Computed values

When GdCo4B (P6/mmm) is calculated with r2SCAN meta-GGA, the Drude plasma energy ħΩ_p is 3.08 eV, the root mean square (RMS) electron velocity on the Fermi surface is 2.90 ×10⁵ m/s, the figure of merit ρ0λ is 17.9 ×10⁻¹⁶ Ω m², the minimum plasma frequency is 2.61 eV, the ħω_p (max) is 3.85 eV and the resistivity scaling figure of merit ρλ for the best axis is 15.0 ×10⁻¹⁶ Ω m².

We ran r2SCAN meta-GGA on TiPd14In (P4/mmm) and found that its Drude plasma energy ħΩ_p is 3.96 eV, its root mean square (RMS) electron velocity on the Fermi surface is 3.17 ×10⁵ m/s, its figure of merit ρ0λ is 12.0 ×10⁻¹⁶ Ω m², its minimum plasma frequency is 3.51 eV, its ħω_p (max) is 4.16 eV and its resistivity scaling figure of merit ρλ for the best axis is 11.3 ×10⁻¹⁶ Ω m².

When YRhIn (Pnma) is calculated with r2SCAN meta-GGA, the Drude plasma energy ħΩ_p is 3.59 eV, the root mean square (RMS) electron velocity on the Fermi surface is 4.51 ×10⁵ m/s, the figure of merit ρ0λ is 18.1 ×10⁻¹⁶ Ω m², the minimum plasma frequency is 2.23 eV, the ħω_p (max) is 4.59 eV and the resistivity scaling figure of merit ρλ for the best axis is 11.1 ×10⁻¹⁶ Ω m².

When Ba3Pt2Zn3 (Cmcm) is calculated with r2SCAN meta-GGA, the Drude plasma energy ħΩ_p is 2.71 eV, the root mean square (RMS) electron velocity on the Fermi surface is 3.71 ×10⁵ m/s, the figure of merit ρ0λ is 26.9 ×10⁻¹⁶ Ω m², the minimum plasma frequency is 2.42 eV, the ħω_p (max) is 3.19 eV and the resistivity scaling figure of merit ρλ for the best axis is 20.3 ×10⁻¹⁶ Ω m².

When CaAg3Ga2 (Cmmm) is calculated with r2SCAN meta-GGA, the Drude plasma energy ħΩ_p is 5.99 eV, the root mean square (RMS) electron velocity on the Fermi surface is 8.77 ×10⁵ m/s, the figure of merit ρ0λ is 13.2 ×10⁻¹⁶ Ω m², the minimum plasma frequency is 5.07 eV, the ħω_p (max) is 6.44 eV and the resistivity scaling figure of merit ρλ for the best axis is 11.2 ×10⁻¹⁶ Ω m².

We ran r2SCAN meta-GGA on Ti5VRu6 (Immm) and found that its Drude plasma energy ħΩ_p is 4.06 eV, its root mean square (RMS) electron velocity on the Fermi surface is 5.33 ×10⁵ m/s, its figure of merit ρ0λ is 16.7 ×10⁻¹⁶ Ω m², its minimum plasma frequency is 3.86 eV, its ħω_p (max) is 4.27 eV and its resistivity scaling figure of merit ρλ for the best axis is 14.7 ×10⁻¹⁶ Ω m².

We ran r2SCAN meta-GGA on Ti8Sn2Bi (C2/m) and found that its Drude plasma energy ħΩ_p is 1.09 eV, its root mean square (RMS) electron velocity on the Fermi surface is 1.14 ×10⁵ m/s, its figure of merit ρ0λ is 53.8 ×10⁻¹⁶ Ω m², its minimum plasma frequency is 0.82 eV, its ħω_p (max) is 1.29 eV and its resistivity scaling figure of merit ρλ for the best axis is 43.8 ×10⁻¹⁶ Ω m².

When ScMnNi (Imma) is calculated with r2SCAN meta-GGA, the Drude plasma energy ħΩ_p is 3.48 eV, the root mean square (RMS) electron velocity on the Fermi surface is 3.53 ×10⁵ m/s, the figure of merit ρ0λ is 15.8 ×10⁻¹⁶ Ω m², the minimum plasma frequency is 3.11 eV, the ħω_p (max) is 4.08 eV and the resistivity scaling figure of merit ρλ for the best axis is 10.7 ×10⁻¹⁶ Ω m².